r²SCAN predicts that TcCuO<sub>4</sub> (space group Cmcm, no. 63) has a unit-cell volume of 313.0 Å³, a number of atoms in the cell of 24 and a volume per atom of 13.04 Å³.